{"compound": "MgZnSe2", "space_group": "Pmn21", "method": "r2SCAN+rVV10", "unit cell volume [Å³]": 193.5, "number of formula units Z": 2, "volume per atom [Å³]": 24.19}
{"compound": "Cu3AsSeS3", "space_group": "Aem2", "method": "DFT (PBEsol)", "unit cell volume (Z = 4) [Å³]": 598.8, "volume per atom [Å³]": 18.71}
{"compound": "Lu2ZnPtO6", "space_group": "C2/m", "method": "MACE-MPA-0 (machine-learned potential)", "unit cell volume (Z = 2) [Å³]": 241.1, "volume per atom [Å³]": 12.05}
{"compound": "Rb2ScSbTe4", "space_group": "P2/m", "method": "DFT (r2SCAN)", "unit cell volume [Å³]": 289.0, "number of formula units Z": 1}
{"compound": "CaYV2O6", "space_group": "P1", "method": "r2SCAN+U", "unit cell volume (10 atoms) [Å³]": 110.3}
{"compound": "Sr2MnTiO6", "space_group": "Fm-3m", "method": "r2SCAN+U", "unit cell volume (Z = 4) [Å³]": 456.8}
{"compound": "YIn2", "space_group": "Cmmm", "method": "DFT (r2SCAN)", "unit cell volume [Å³]": 304.3, "number of formula units Z": 4, "volume per atom [Å³]": 25.36}
{"compound": "YHfOsIr", "space_group": "P4mm", "method": "DFT (PBE)", "unit cell volume (4 atoms) [Å³]": 75.08, "volume per atom [Å³]": 18.77}